First-principles data

Formula & Symmetry & Functional & Remark & Electronic heat capacity coefficient γ [mJ/(mol K²)] \\
\hline
MnInAl & P42/mmc & PBEsol+DMFT & not the ground state & 47.64 \\